At the PET-OMat-S+D3(BJ) (machine-learned potential) level, Sb substituting for Mo in ordered W$_{0.5}$Mo$_{0.5}$S$_2$ (No. 187) (1 in 4) shows a substitution energy E$_{sub}$ of 5.35 eV.
At the rSCAN level, Cl substituting for Se in PdTeSe (No. 156) (1 in 9) (remark: doubtful: it includes the strain energy of another functional's geometry) shows a substitution energy E$_{sub}$ of -0.32 eV.
At the PBE level, In substituting for Sn in SnSi4C5 (P3m1) (1 in 4) (remark: doubtful: it includes the strain energy of another functional's geometry) shows a substitution energy E$_{sub}$ of 0.66 eV.
According to PBE, Pd substituting for Cu in RuCu2Al6 (P-3m1) (1 in 8) (remark: doubtful: it includes the strain energy of another functional's geometry) has a substitution energy E$_{sub}$ of -1.30 eV.
At the PET-OMAD-S (machine-learned potential) level, Cu substituting for Mg in magnesium scandium selenide (No. 141) (1 in 4) shows a substitution energy E$_{sub}$ of 2.35 eV.